First-principles data

MgAg(100) [Pm3̄m] deposited on AlGaN₂(010) [Pmc2₁] [wurtzite (10-10)]; r²SCAN+rVV10 (remark: this method failed a lab check: work of separation); work of separation 1.85 J/m²
SnGe₃Se₃Te in Pm, #6, +1.12% shear, axes [010] and [100]; r²SCAN+rVV10; hole mass (harmonic mean over directions) 0.384 m_e; energy relative to the unstrained cell 0.371 meV/atom; shear stress 0.405 GPa
Al₅AuS₈ in F4̄3m, #216; DFT (r2SCAN) (remark: without LO-TO splitting); highest zone-center phonon frequency 477 cm⁻¹
AlCuPtSc in F4̄3m, #216; DFT (r2SCAN); states at Fermi level with spin-orbit coupling 0.43 per eV per atom; cohesive energy with spin-orbit coupling 5.01 eV/atom
Sr2La6Cu3TiO16 in Cmmm; r²SCAN+U; net magnetic moment 0.00 μB per atom
MoW₃Se₂S₆ in P3m1, #156; r²SCAN+rVV10; elastic constant (C11) 238 GPa; elastic constant (C12) 54.7 GPa; elastic constant (C13) 10.4 GPa; elastic constant (C33) 49.4 GPa; elastic constant (C44) 16.0 GPa; elastic constant (C14) 0.0 GPa
Ru₂LaGe₂ in I4/mmm, #139, constrained to the LaCo₂Ge₂ lattice; DFT (r2SCAN); lowest optical phonon at the zone centre (negative if imaginary) 125.7 cm⁻¹
MoSn₂F₈ in P1̄, #2; r²SCAN+U+rVV10; elastic constant (C45) -4.8 GPa; elastic constant (C46) 5.5 GPa; elastic constant (C56) 1.3 GPa
amorphous O-Zr (33.3 at.% Zr, balance O), sodium interstitial; hybrid DFT (HSE06) (remark: this method failed its lab check; a learned potential made the glass; the carrier often lies away from the defect); standard deviation over sites of the transition level above valence band (+1/0) 0.19 eV
EuBe₂B₂O₆ in Fddd, #70; DFT (r2SCAN); formation energy -2.90 eV per atom
amorphous S₀.₈₄Ge₀.₁₆; r²SCAN+rVV10 (remark: a learned potential made the glass); harmonic heat capacity (100 K) 0.326 J/(g K); harmonic heat capacity (150 K) 0.426 J/(g K); harmonic heat capacity (200 K) 0.494 J/(g K); harmonic heat capacity (250 K) 0.537 J/(g K); harmonic heat capacity (300 K) 0.565 J/(g K); harmonic heat capacity (400 K) 0.597 J/(g K)
Sn₂Ca₃S₇ in P6₃, #173; r²SCAN+rVV10; field gradient Vzz (Ca) 0.75 ×10²¹ V/m²; field gradient's asymmetry (Ca) 0.97; quadrupole coupling size (Ca) 0.736 MHz; highest NQR line (Ca) 0.142 MHz